Simulation summary

We ran r2SCAN+U on Ge₂VO₆ in P2₁/c and found that its elastic stiffness C11 is 157 GPa, its elastic stiffness C12 is 42.0 GPa, its elastic stiffness C13 is 9.1 GPa, its elastic stiffness C22 is 137 GPa, its elastic stiffness C23 is 45.2 GPa and its elastic stiffness C33 is 110 GPa.

We ran r2SCAN on TlH3As4O12 in P1 and found that its elastic stiffness C44 is 11.6 GPa, its elastic stiffness C55 is 12.1 GPa, its elastic stiffness C66 is 18.5 GPa, its elastic stiffness C14 is 0.9 GPa, its elastic stiffness C15 is -2.4 GPa and its elastic stiffness C16 is 1.2 GPa.

When RhScBi₂O₆ in P2₁/c is calculated with r2SCAN, the elastic stiffness C44 is 77.3 GPa, the elastic stiffness C55 is 61.8 GPa, the elastic stiffness C66 is 86.2 GPa, the elastic stiffness C15 is -6.4 GPa, the elastic stiffness C25 is -5.1 GPa and the elastic stiffness C35 is 10.2 GPa.

We ran r2SCAN on Cu₂RhMg₃Y₃ in P6̄2m and found that its elastic stiffness C11 is 89.6 GPa, its elastic stiffness C12 is 57.8 GPa, its elastic stiffness C13 is 58.5 GPa, its elastic stiffness C33 is 83.3 GPa and its elastic stiffness C44 is 25.6 GPa.